SrP4O11 in P2; r2SCAN; unit cell volume (16 atoms) 211.5 Å³; volume per atom 13.22 Å³
MgGe2 in P6/mmm; LDA; unit cell volume 56.05 Å³; number of atoms in the cell 3
HfSnSe4 in P-1; r2SCAN+D3(BJ); unit cell volume 156.1 Å³; number of atoms in the cell 6
InGaAsSb in Pmmn; MACE-MPA-0 (machine-learned potential) (remark: doubtful); unit cell volume 197.7 Å³; number of formula units Z 2
LaIn(PO4)2 in P-3; r2SCAN; unit cell volume 156.4 Å³; number of formula units Z 1; volume per atom 13.03 Å³
VClF2 in Ima2; r2SCAN+U; unit cell volume 253.6 Å³; number of atoms in the cell 16; volume per atom 15.85 Å³
Zr3CO4 in C2/m; r2SCAN+rVV10; unit cell volume (Z = 8) 761.0 Å³; volume per atom 11.89 Å³
CaAl2ZrO6 in R3; HSE06; unit cell volume (hexagonal axes) 304.6 Å³; number of formula units Z 3
TiNb2MoO10 in P21; rev-vdW-DF2; unit cell volume 384.4 Å³; number of atoms in the cell 28
BaPbSn2O6 in Pmm2; MACE-MPA-0+D3(BJ) (machine-learned potential); unit cell volume 142.2 Å³; number of atoms in the cell 10; volume per atom 14.22 Å³
TiTaV2Ge2 in P4mm; PET-OMat-S (machine-learned potential); unit cell volume (Z = 1) 91.93 Å³
zinc-blende Sn0.5Ge0.5; PET-OMat-S (machine-learned potential); unit cell volume 239.9 Å³; number of atoms in the cell 8
neighborite (NaMgF3); PBEsol; unit cell volume 226.2 Å³; number of atoms in the cell 20
Ag4Pd2InSb in Immm; MS-PBEl; unit cell volume 285.7 Å³; number of formula units Z 2
La2InSi in Fm-3m; PBEsol; unit cell volume 430.3 Å³; number of atoms in the cell 16
CoBe3 in I4/mmm; r2SCAN; unit cell volume 66.56 Å³; number of atoms in the cell 8